First-principles data

Formula & Space group & Theory & Result \\
\hline
Ce1 K3 Pr2 Se6 & C2/m & r2SCAN+rVV10 & nearest neighbours (Ce–Se) 2.99 Å; nearest neighbours (Pr–Se) 3.00 Å; nearest neighbours (K–Se) 3.31 Å \\
Ag4 Ga4 Zn3 & Pmmm & r2SCAN & nearest neighbours (Ga–Ga) 2.50 Å; nearest neighbours (Ag–Ga) 2.74 Å; nearest neighbours (Zn–Ga) 2.76 Å; nearest neighbours (Ag–Zn) 2.79 Å \\
perovskite-type ScRh3B & - & r2SCAN & nearest neighbours (Rh–B) 2.05 Å; nearest neighbours (Sc–Rh) 2.89 Å \\
CsPuSe2 & R-3m & r2SCAN+rVV10 & nearest neighbours (Pu–Se) 2.95 Å; nearest neighbours (Cs–Se) 3.60 Å \\